Computed values

Crystal; Symmetry; Theory; Width of the hyperbolic region [eV]; Mean interband ε″ (800–2500 nm)
CaIrAs; Cmcm, No. 63; DFT (r2SCAN); 0.54; 22
HoNi4P2; P4_2/mnm, No. 136; DFT (r2SCAN); 0.00; 40
ordered Ba0.25Ca0.75Au; P4/mmm, No. 123; DFT (r2SCAN); 0.00; 16
Hf2TiRh; P4/mmm; DFT (r2SCAN); 0.00; 31
Sr2Pd4GeAs3; P-4m2; DFT (r2SCAN); 0.00; 32